Computed values

With vdW-DF2, we obtain for TaRh3B (space group Pm-3m, No. 221) a cell volume V (5 atoms) of 73.80 Å³ and a volume per atom of 14.76 Å³.
With DFT (PBEsol), we obtain for K3NbS4 (space group I-43m, No. 217) a cell volume V of 451.2 Å³, a number of formula units Z of 2 and a volume per atom of 28.20 Å³.
With DFT (r2SCAN), we obtain for La2AcHg (space group P4/mmm) a cell volume V of 138.6 Å³ and a number of atoms in the cell of 4.
With AM05, we obtain for Re5In (space group Cmmm, No. 65) a cell volume V of 182.7 Å³ and a number of atoms in the cell of 12.